DFT results

At the r²SCAN+rVV10 level, the potassium technetium phosphide K<sub>6</sub>TcP<sub>4</sub> (space group P6<sub>3</sub>mc) shows a magnetic moment of 0.09 μ_B/atom.

At the r²SCAN level, intermetallic HfMnCo (space group Imma) shows a magnetic moment of 1.19 μ_B/atom.

At the r²SCAN level, the (001) intermetallic FeAu<sub>4</sub> surface (space group I4/mmm) (slab thickness = 9.9 Å) shows a magnetic moment of 0.65 μ_B/atom.

According to r²SCAN+U, Sr<sub>3</sub>CuSb<sub>2</sub>O<sub>9</sub> (space group C2/m) has a magnetic moment of 0.00 μ_B/atom.